First-principles data

When Sc3AuO6 (space group P-1) is calculated with DFT (LDA), the mean electron effective mass is 1.66 electron masses.
When Sr₆PtAg₂ (space group P2₁/c) is calculated with DFT-r2SCAN, the states at the Fermi level is 0.63 per eV per atom.
We ran r2SCAN+rVV10 on RbNa₂LiCl₄ (space group Cmcm) and found that its calculated band gap is 5.86 eV.
We ran r2SCAN with HSE06 band edges on the Y_Ca defect in Ca₂PdO₄ (space group Pbam) (remark: further charges may be stable) and found that its zero phonon line (hole capture at charge 0) is 1.71 eV, its relaxation energy (hole capture at charge 0) is 0.70 eV, its mean phonon energy (hole capture at charge 0) is 47 meV, its lower bound on the Huang Rhys factor (hole capture at charge 0) is 15.0, its classical barrier to nonradiative capture (hole capture at charge 0) is 0.37 eV and its emission peak if radiative (hole capture at charge 0) is 1.01 eV.